DFT results

Crystal & Symmetry & Theory & Unit cell volume (hexagonal axes) [Å³] & Number of atoms in the cell \\
\hline
AuVS2 & R-3m & PET-MAD-S 1.6 (machine-learned potential) & 207.5 & 12 \\